With r²SCAN, we obtain for intermetallic Y2CuAg3 in P4mm a n(Y 4d) per atom summed over filled states of 2.3, a DOS-weighted average of E − E_F over occupied Y 4d states of -2.19 eV, a n(Cu 3d) per atom summed over filled states of 9.7, a DOS-weighted average of E − E_F over occupied Cu 3d states of -2.94 eV, a n(Ag 4d) per atom summed over filled states of 9.7 and a DOS-weighted average of E − E_F over occupied Ag 4d states of -5.26 eV.